Computed values

| formula | space group | case | measured | functional | remark | result |
|---|---|---|---|---|---|---|
| ZrV4Mn5 | P4/mmm | - | - | r2SCAN meta-GGA | - | ⟨q_Bader⟩(Zr) 0.87 e; ⟨q_Bader⟩(V) 0.54 e; ⟨q_Bader⟩(Mn) -0.61 e |
| Cs3K3CoF8 | C2/m | - | - | r2SCAN+U | - | hull distance 57 meV per atom; calculated density 3.62 g/cm^3 |
| ScSeS | P-1 | at a temperature of 300 K | - | r2SCAN meta-GGA | - | median mean free path of heat-carrying phonons 13 nm; median group velocity of heat-carrying phonons 2.4 km s⁻¹; median τph (heat carriers) 5.1 ps |
| SrCuAl3 | I4mm | - | - | r2SCAN meta-GGA | - | cell volume per atom 20.2 Å3/atom |
| BiTeCl | P63mc | - | - | HSE06 + spin-orbit coupling | - | 600 K conductivity-to-relaxation-time ratio (undoped) 0.0018 ×10¹⁸ per Ω m s; 900 K conductivity-to-relaxation-time ratio (undoped) 0.038 ×10¹⁸ per Ω m s |
| Sc2ZrGaC | P4/mmm | - | - | r2SCAN meta-GGA | - | average Bader volume of Sc 11.6 Å3; average Bader volume of Zr 16.5 Å3; average Bader volume of Ga 33.3 Å3; average Bader volume of C 16.3 Å3 |
| CaCu2BS4 | I-42m | - | - | r2SCAN meta-GGA | - | shortest B–S distance 1.92 Å; shortest Cu–S distance 2.32 Å; shortest Ca–S distance 2.88 Å |
| (0 0 1) Sr2NiMoO6 surface | I4/m | on: cation | - | r2SCAN meta-GGA | - | ΔE_ads(NH3) at a metal/metalloid cation site -1.15 eV |
| Li3AlN2 | Ia-3 | point defect Mg_Li, in the growth limit that most favours this defect | - | r2SCAN with HSE06 band edges | further charges may be stable | midgap formation energy 0.20 eV |
| Sr2Ca2Zn3Si5 | P-6m2 | - | - | r2SCAN meta-GGA | - | plasma frequency ωp 3.32 eV; square root of the mean-square Fermi velocity 6.82 ×10⁵ m/s; ρ·λ 33.2 ×10⁻¹⁶ Ω m²; ωp,min 0.21 eV; maximum plasma frequency 4.06 eV; ρλ product along the best axis 22.2 ×10⁻¹⁶ Ω m² |
| Cd3S2Te | P3m1 | - | - | DFT (PBEsol) | - | lowest zone-center optical phonon frequency (negative if imaginary) 27.88 cm-1; average κL at 300 K 4.297 W m-1 K-1; lattice contribution to the thermal conductivity normal to the c axis at 300 K 4.487 W m-1 K-1; orientation-averaged phonon thermal conductivity at 300 K for isotopically pure material 4.374 W m-1 K-1 |
| In3Ga4Sb7 | R3m | - | - | PET-OMat-S+D3(BJ) (machine-learned potential) | - | bulk modulus 43 GPa |
| TaMoNi6 | Pmm2 | - | - | r2SCAN meta-GGA | - | imaginary part of the interband dielectric function at 0.5 eV 43; imaginary part of the interband dielectric function at 0.75 eV 41; imaginary part of the interband dielectric function at 1 eV 40; imaginary part of the interband dielectric function at 1.25 eV 42; imaginary part of the interband dielectric function at 1.5 eV 39; imaginary part of the interband dielectric function at 2 eV 36 |
| LaPt3Ge | I4mm | - | - | r2SCAN meta-GGA | - | electric field gradient Vzz at La 2.91 ×10²¹ V/m²; ηQ(La) 0.00; La quadrupolar coupling constant CQ (absolute value) 14.5 MHz; highest NQR transition frequency for La 3.11 MHz; electric field gradient Vzz at Ge -6.42 ×10²¹ V/m²; ηQ(Ge) 0.00 |
| amorphous W0.76Zr0.24 | - | - | - | r2SCAN meta-GGA | a learned potential made the glass; some cells are partly ordered; this method failed its lab check | sum of electronic and vibrational thermal conductivities at 300 K 5.55 W m-1 K-1; electron thermal conductivity at 300 K 4.99 W m-1 K-1; κL(300 K) 0.56 W m-1 K-1 |
| WSeS | P-3m1 | point defect F_Se | - | HSE06 hybrid DFT | - | (+/0) level relative to the valence band maximum 0.50 eV; (+/0) level's depth below the conduction band minimum 0.89 eV |
| Ba2SrSeO6 | Fm-3m | point defect H_i | - | HSE06 hybrid DFT | - | (+/−) level relative to the valence band maximum 3.12 eV; (+/−) level's depth below the conduction band minimum 1.45 eV |
| SrC2-I | - | - | - | r2SCAN meta-GGA | - | hole self-trapping energy 0.42 eV; STH level depth 1.09 eV |
| (0 0 1) Ba2Sr2MnFeTaWO12 surface | Cc | - | - | r2SCAN meta-GGA | may be polar | surface energy σ 1.01 J/m^2 |
| RbMgScO3 | Cmcm | - | - | r2SCAN meta-GGA | - | c-axis hole mass mh,c 1.2 m0; hole effective mass along [100] 2.2 m0; hole effective mass along the b axis 2.4 m0 |
| EuThSi2O7 | C2 | - | - | r2SCAN meta-GGA | - | hull distance 52 meV per atom; energy of cohesion 6.78 eV/atom; calculated density 5.75 g/cm^3; spin-orbit-corrected formation energy per atom -3.382 eV/atom |
| LiYMo3O8 | P3m1 | - | density 5.72 g/cm³ (powder) | r2SCAN+U | - | hull distance 83 meV per atom; calculated density 5.31 g/cm^3 |
| SnO | Pmn21 | point defect C_O | - | r2SCAN+rVV10 with HSE06 band edges | - | (0/−) level relative to the valence band maximum 0.67 eV; (0/−) level's depth below the conduction band minimum 1.41 eV; (−/2−) level relative to the valence band maximum 1.42 eV; (−/2−) level's depth below the conduction band minimum 0.66 eV |
| Ca4GeTe4Se | I4 | - | - | HSE06 hybrid DFT | - | calculated density 4.438 g/cm^3; mean distance to the closest neighbouring atom 2.941 Å; lattice parameter along the a axis 9.857 Å; c-axis length 6.333 Å; mean separation ⟨d⟩ between selenium and its 6 closest neighbors 3.071 Å; mean separation ⟨d⟩ between tellurium and its 6 closest neighbors 3.156 Å |